According to r²SCAN, a Be5CdSe6(10-10) slab (space group R3, no. 146) has a surface energy per unit area of 0.4 J m⁻².
At the r²SCAN level, an Ir3Ti5(104) slab (space group P4/mmm, no. 123) shows a surface energy per unit area of 2.1 J m⁻².
According to PET-OMAD-S (machine-learned potential), an Ir4Sn6Zr(001) slab (space group I-42m, no. 121) (slab thickness = 14.4 Å) has a surface energy per unit area of 1.2 J m⁻².
At the r²SCAN level, a L21 Co2GaV(100) slab (a half layer of Co termination above VGa) shows a surface energy per unit area of 3.0 J m⁻².